Task: estimate the r2SCAN result for a (021) slab of CeSm₂Ru₂ (C2/c).
Answer: WF 3.06 eV

Q: What does r2SCAN give for a (110) slab of Sc₅PdGa₄ (P4/mmm) (4.7 Å thin film)?
A: The WF is 3.77 eV.

Q: What does r2SCAN give for a (170) slab of BaSrGa₃ (Cmcm) (top layer Ga (out of BaGa), then Ba (out of BaGa), Ga, Ga, Ga (out of BaGa), Sr, Ba (out of BaGa) and Ga)?
A: The WF is 3.02 eV.

Q: What does r2SCAN give for a (130) slab of Nb₂WCoB₃ (Cmcm)?
A: The WF is 4.55 eV.

Q: What does r2SCAN give for the (102) surface of CuCd2MnS4 (I-42m)?
A: The WF is 5.65 eV.

Q: What does r2SCAN give for a (170) slab of CaPtIn₂ (Cmcm)?
A: The WF is 3.41 eV.

Task: estimate the r2SCAN result for a (001) slab of La₂Au₄Ag₃ (Fmmm) (21.7 Å thin film).
Answer: WF 3.74 eV

Q: What does GAM give for a (110) slab of Sc₄PdGa₃ (P4/mmm) (11.7 Å thin film)?
A: The WF is 3.69 eV.

Q: What does r2SCAN give for a (101̄3) slab of CaAuP (P6₃/mmc)?
A: The WF is 2.81 eV.

Q: What does mBEEF give for a sheet of ScTe3?
A: The WF is 4.92 eV.

Task: estimate the r²SCAN+rVV10 result for the (331) surface of C15 CaPt2 (Fd-3m).
Answer: WF 3.51 eV

Q: What does r2SCAN give for a two-dimensional (2D) nanosheet of Ni₅SiSe₂ (I4/mmm) (number of layers: 2)?
A: The WF is 4.75 eV.